According to hybrid DFT (HSE06), Cu2Ge4Sb5As [Cm] has a unit-cell volume (24 atoms) of 641.8 Å³.

At the DFT (r2SCAN) level, cubic CaZrO3 [#221] shows a volume of the conventional unit cell (Z = 1) of 69.50 Å³ and a volume per atom of 13.90 Å³.

At the DFT (PBE) level, Ga3Al2P4As [#44] shows a volume of the conventional unit cell of 427.8 Å³ and a number of formula units Z of 2.

At the PET-OMAD-S (machine-learned potential) level, ScAgHfS4 [#74] shows a unit cell volume of 591.0 Å³ and a number of atoms in the cell of 28.

At the DFT (r2SCAN) level, Rb2CaCl4 [#139] shows a volume of the conventional unit cell of 469.1 Å³ and a number of formula units Z of 2.

At the DFT (r2SCAN) level, Nb6BiSb [#200] shows a conventional cell volume of 150.3 Å³ and a number of atoms in the cell of 8.

According to r2SCANh, Ag24AsP7Se32 [#8] has a cell volume V (Z = 2) of 3146 Å³ and a volume per atom of 24.58 Å³.

At the DFT (r2SCAN) level, BaY3(BO3)4 [#155] shows a unit cell volume (hexagonal axes, 60 atoms) of 799.8 Å³ and a volume per atom of 13.33 Å³.

According to DFT (PBEsol), Ga2AlB2P5 [Cm] has a unit cell volume of 327.0 Å³ and a number of atoms in the cell of 20.

At the PET-OMat-S (machine-learned potential) level, Y2ScGaN4 [Pmm2] shows a volume of the unit cell of 102.6 Å³ and a number of formula units Z of 1.

At the r2SCAN+rVV10 level, Sr2Ni3 [#164] shows a unit cell volume (Z = 1) of 123.1 Å³ and a volume per atom of 24.63 Å³.

According to DFT (r2SCAN), LaTeSe2O [#129] has a conventional cell volume (10 atoms) of 239.3 Å³.